Simulation summary

Within MEAM (force field), tetragonal MnFe2Ni (P4/mmm) is found to have a unit cell volume (4 atoms) of 47.19 Å³ and a volume per atom of 11.80 Å³.